Calculated properties

| Compound | Symmetry | Functional | Result |
|---|---|---|---|
| AsS3Sb | Pmn21 | PET-OMAD-S+D3(BJ) (machine-learned potential) | cell volume V 411.7 Å³; number of formula units Z 4 |
| In4PAsSb2 | R3m | PET-MAD-S 1.6 (machine-learned potential) | cell volume V (hexagonal axes, 24 atoms) 740.3 Å³ |
| Hf2Si | I4/mcm | r2SCAN | cell volume V (12 atoms) 222.4 Å³ |
| Ag4AsSb3Se8 | R-3m | PET-OMat-S (machine-learned potential) | cell volume V (hexagonal axes, Z = 3) 1133 Å³; volume per atom 23.61 Å³ |
| Au3RbSn | R3m | SevenNet-0 (machine-learned potential) | cell volume V (hexagonal axes, Z = 3) 443.5 Å³ |
| BaCu2O3 | Cmmm | r2SCAN | cell volume V (12 atoms) 179.2 Å³ |
| AlBr6RbZn | P312 | r2SCAN | cell volume V 296.9 Å³; number of formula units Z 1 |
| O4Pb3Ti | Pm | r²SCAN+U+rVV10 | cell volume V 549.8 Å³; number of atoms in the cell 32 |